DFT results

Compound; Space group; Theory; Result
YB2C; P42/mbc; r2SCAN; "perceptual lightness L* 64; a* 2; b* value 7; C* (CIELAB color) 7"
Sc6Zn5In; Immm; r2SCAN; bulk elastic modulus 80 GPa